Computed values

[r2SCAN] CoGaAl2O6 [P2/c]: cell volume V (Z = 4) = 351.2 Å³